First-principles data

Task: estimate the PET-MAD-S 1.6+D3(BJ) (machine-learned potential) result for 2H-CuInO2 (space group P63/mmc).
Answer: unit cell volume 108.0 Å³, number of atoms in the cell 8 and volume per atom 13.50 Å³

Q: What does DFT-PBEsol give for Ta3NbMn2In2 (space group I4/mmm, no. 139)?
A: The volume of the unit cell is 531.2 Å³ and the number of atoms in the cell is 32.

Task: estimate the DFT-r2SCAN result for HfZr8Os3B12 (space group Pmmm).
Answer: unit cell volume (Z = 1) 289.9 Å³ and volume per atom 12.08 Å³

Q: What does DFT-PBEsol give for Zr2Ru3CoSi2Ge (space group Amm2, no. 38)?
A: The volume of the unit cell (Z = 2) is 265.4 Å³.

Task: estimate the revPBE result for RuAl2 (space group P4/mmm, no. 123).
Answer: volume of the unit cell 51.85 Å³ and number of formula units Z 1

Task: estimate the Hartree-Fock result for CsLuS2 (space group R-3m, no. 166).
Answer: unit cell volume (hexagonal axes) 373.4 Å³ and number of atoms in the cell 12

Q: What does DFT-r2SCAN give for Li3Ca3Nd3Mg16Zn4 (space group R3m, no. 160)?
A: The unit cell volume (hexagonal axes, 87 atoms) is 2056 Å³.

Task: estimate the rVV10 result for InGaTe2I2 (space group P1, no. 1).
Answer: cell volume 225.6 Å³ and number of formula units Z 1

Q: What does DFT-r2SCAN give for Na2O (space group Pnma)?
A: The volume of the unit cell (24 atoms) is 380.6 Å³ and the volume per atom is 15.86 Å³.

Task: estimate the DFT-r2SCAN result for cubic perovskite AgMgF3 (space group Pm-3m).
Answer: cell volume 59.39 Å³ and number of formula units Z 1

Task: estimate the DFT (LDA) result for MgCu2Al3 (space group P4/mmm).
Answer: volume of the conventional unit cell (6 atoms) 86.59 Å³

Task: estimate the DFT-r2SCAN result for Zn5Se4S (space group R3m, no. 160).
Answer: cell volume V (hexagonal axes, 30 atoms) 662.4 Å³

Task: estimate the DFT-r2SCAN result for Zn2Sn2AsP3 (space group C2, no. 5).
Answer: cell volume V 371.7 Å³ and number of formula units Z 2

Task: estimate the DFT-PBE result for Hf3SnO8 (space group C2/m, no. 12).
Answer: cell volume V (Z = 2) 304.6 Å³ and volume per atom 12.69 Å³

Task: estimate the r2SCAN+SOC result for Ag4AuSn (space group C2, no. 5).
Answer: volume of the conventional unit cell (12 atoms) 218.3 Å³

Q: What does r2SCANh give for Ba2ZnSe2F2 (space group P-4m2)?
A: The cell volume (7 atoms) is 163.7 Å³.

Task: estimate the r2SCAN+rVV10 result for HgB2O3F2 (space group P31m).
Answer: cell volume V 74.96 Å³ and number of formula units Z 1

Task: estimate the DFT-r2SCAN result for Li3Mn5Ni5Ge5 (space group Pmmn, no. 59).
Answer: unit cell volume (Z = 2) 482.8 Å³

Task: estimate the DFT-r2SCAN result for Y4HfCN4 (space group I4/m).
Answer: unit-cell volume (20 atoms) 284.5 Å³ and volume per atom 14.23 Å³

Q: What does SevenNet-l3i5 (machine-learned potential) give for In4P3N (space group P-43m, no. 215)?
A: The cell volume V (Z = 1) is 184.4 Å³ and the volume per atom is 23.05 Å³.

Q: What does DFT-r2SCAN give for Pd5Cu (space group Cmmm, no. 65)?
A: The conventional cell volume is 173.4 Å³, the number of atoms in the cell is 12 and the volume per atom is 14.45 Å³.

Q: What does DFT-r2SCAN give for ZrTi3C2 (space group P-3m1, no. 164)?
A: The volume of the unit cell is 172.4 Å³ and the number of atoms in the cell is 12.

Q: What does CHGNet 0.3.0 (machine-learned potential) give for LaPt2Si2 (space group I4/mmm, no. 139)?
A: The volume of the conventional unit cell is 185.0 Å³ and the number of formula units Z is 2.

Task: estimate the DFT-r2SCAN result for Cu3TaTe2Se2 (space group Cmm2).
Answer: cell volume (16 atoms) 393.4 Å³